DFT results

With HSE06 hybrid DFT, we obtain for CaY2Si3O10 (space group P-1) a computed minimum direct band gap of 6.91 eV and a computed band-gap energy (incl. SOC) of 6.82 eV.
With r2SCAN meta-GGA, we obtain for BaThV2O8 (space group #164) an enthalpy of formation of -3.15 eV atom⁻¹.